Calculated properties

Crystal; Space group; Theory; net magnetic moment μ [Bohr magnetons per atom]
Gd2BaTe3; C2/m; HSE06; 0.00
CuNiCo5; I4mm; TM; 1.30